DFT results

[DFT-PBEsol] MnGa4 (space group Im-3m, #229) (remark: in its own antiferromagnetic order): net spin moment = 0.00 μB/atom
[DFT (r2SCAN)] CdSnPSb (space group I2_12_12_1, #24): bulk modulus B_0 = 51 GPa
[DFT (r2SCAN)] LiSr3BiO6 (space group C2/c): electron effective mass along b = 0.52 mₑ, m_e* at 2° from c = 0.55 mₑ, effective mass of electrons at an angle of 2° to the normal of the (100) plane = 0.57 mₑ
[DFT (r2SCAN)] Bi2PtIrO8 (space group P2/m, #10): Fermi-level DOS including spin-orbit effects = 0.19 per eV per atom
[DFT (r2SCAN)] Heusler Ru2ZrSn, T = 300 K: upper cut-off frequency enclosing 50% of the integrated spectral thermal conductivity κ(ω) for 100 nm grains = 138 cm-1, upper cut-off frequency enclosing 90% of the integrated spectral thermal conductivity κ(ω) for 100 nm grains = 197 cm-1
[HSE06+D3] Cu7RuV8O32 (space group P1, #1) (remark: the magnetic order is undecided): net spin moment = 0.06 μB/atom
[DFT (r2SCAN)] TiNiPdAu (space group I-4m2, #119): abs(C_Q) for Ni = 2.10 MHz, maximum nickel nuclear quadrupole resonance (NQR) frequency = 1.05 MHz, Pd-site field-gradient asymmetry parameter = 0.00
[r2SCAN+rVV10] K2MoOS3 (space group Pnma, #62): electron occupation of the 3p subshell per sulfur atom = 4.7, occupied S 3p band center relative to the valence band maximum = -1.66 eV
[r2SCAN with HSE06 band edges] Bi2O2(SO4) (space group C2/c, #15), interstitial H (H_i), under the most favorable growth conditions for the defect: defect formation energy with E_F halfway between the VBM and CBM = 0.89 eV
[DFT (r2SCAN)] Y2NiRhGa4 (space group Amm2, #38): g(E_F) = 0.51 per eV per atom
[DFT (r2SCAN)] Cs2TiGe3O9 (space group P6_3/m, #176): u_rms,∥c(O, 298 K) = 0.118 angstrom, root mean square atomic displacement (O, ⊥ c, 298 K) = 0.105 angstrom
[DFT (r2SCAN)] Sc3Al5O12 (space group Ia-3d, #230): G-modulus = 112 GPa, Young's modulus E = 282 GPa, transverse contraction ratio = 0.26, density ρ = 3.86 g/cc, modulus of hydrostatic compression = 194 GPa, elastic anisotropy index Aᵁ = 0.03
[r2SCAN+rVV10] TbZn(100) (Pm-3m) on alumina(100) (C2/m): d_min (film–substrate) = 2.45 angstrom, interface dipole potential = 0.66 eV
[r2SCAN+rVV10] Ca(H2PO4)2·H2O (space group P-1): hole effective mass m_h* at 12° from the (100) normal = 4.6 mₑ, hole effective mass at 28° from [01−1] = 15 mₑ, hole effective mass at 13° from [011] = 22 mₑ
[DFT-PBEsol] niobium disulfide, P incorporated on the S sublattice (PS) in a sheet, 1 in every 24 substituted (remark: doubtful: the cells may differ in a second way, such as a distortion that only some of them made, so their differences needn't come from the stated change): substitution energy = 1.59 eV
[hybrid DFT (HSE06)] RbAg15Ga16Se24S8 (space group P1, #1): cell volume per atom = 24.6 Å^3/atom